First-principles data

## Cs1 Se1 Te1 Ti1 (Cc)
PBEsol+DMFT results
electronic heat capacity coefficient γ: 27.652 mJ/(mol K²)

## Al1 Au1 Rh2 (P4/mmm)
PBEsol+DMFT results
electronic heat capacity coefficient γ: 12.828 mJ/(mol K²)

## Cu1 Nb3 Ru4 (I4/mmm)
PBEsol+DMFT results
electronic heat capacity coefficient γ: 6.592 mJ/(mol K²)

## Al2 Fe3 Ga1 (P4/mmm), ε_biax = -3.6% in the (001) plane
PBEsol+DMFT results
electronic heat capacity coefficient γ: 35.766 mJ/(mol K²)

## In5 Pd1 Y3 (P-62m)
PBEsol+DMFT results
electronic heat capacity coefficient γ: 7.272 mJ/(mol K²)

## Se6 Sn2 V1 (C2/m)
PBEsol+DMFT results
electronic heat capacity coefficient γ: 34.443 mJ/(mol K²)

## Co4PtPdNi2 (Cmmm), at 10 GPa
PBEsol+DMFT results
electronic heat capacity coefficient γ: 142.88 mJ/(mol K²)

## B2 Cr1 Nb2 (P4/mbm)
PBEsol+DMFT results
electronic heat capacity coefficient γ: 4.165 mJ/(mol K²)

## Ir1 Mn3 (Pm-3m)
PBEsol+DMFT results
electronic heat capacity coefficient γ: 31.456 mJ/(mol K²)

## Fe6PtNi (Fm-3m), +1.5% biaxial strain in the (110) plane
PBEsol+DMFT results
electronic heat capacity coefficient γ: 163.28 mJ/(mol K²)

## (110)-oriented Co2 Mo2 W1 surface (I4mm), slab thickness = 4.4 Å
PBEsol+DMFT results
electronic heat capacity coefficient γ: 13.970 mJ/(mol K²)

## As1 Fe3 (P6_3/mmc)
PBEsol+DMFT results
electronic heat capacity coefficient γ: 99.08 mJ/(mol K²)

## Ta3ZrVN5 (P3m1)
PBEsol+DMFT results
electronic heat capacity coefficient γ: 6.17 mJ/(mol K²)

## C8 Cr3 Hf2 Ta3 (P2/m), uniaxially strained by +1.5% along [001]
PBEsol+DMFT results
electronic heat capacity coefficient γ: 75.02 mJ/(mol K²)

## La1 Li2 O6 Ru1 (Fm-3m)
PBEsol+DMFT results
electronic heat capacity coefficient γ: 15.13 mJ/(mol K²)

## K1 Nb1 Se3 (Amm2)
PBEsol+DMFT results
electronic heat capacity coefficient γ: 0.405 mJ/(mol K²)